First-principles data

Task: estimate the rMS-RPBEl result for Mn2FeSn (P4/mmm) (same cell size and shape as Mn2FeGe).
Answer: density of states N(E) averaged over approximately E_F ± 0.2 eV 0.499 states/eV per atom, mean Fermi velocity ⟨v_F⟩ 3.060 10⁵ m/s, degree of spin polarisation around E_F -6.42 % and largest single-site spin moment (m_max) 2.135 Bohr magnetons

Task: estimate the r2SCAN result for LiCa2Rh3 (R-3m).
Answer: Ca quadrupolar coupling magnitude 0.975 MHz, Ca NQR frequency ν_NQR (highest line) 0.209 MHz, zz component of the Rh electric-field-gradient tensor in its principal axis system 6.17 ×10²¹ V/m² and η of the EFG at Rh 0.13

Q: What does r2SCAN+rVV10 give for CsMnZrS3 (Cmcm)?
A: The manganese site moment is 3.73 Bohr magnetons and the zirconium site moment is -0.25 Bohr magnetons.

Q: What does r2SCAN+rVV10 give for sodium tetrachlorogallate (NaGaCl4) (P212121)?
A: The sodium phonon band centre is 120 cm-1, the gallium phonon band centre is 196 cm-1 and the chlorine phonon band centre is 171 cm-1.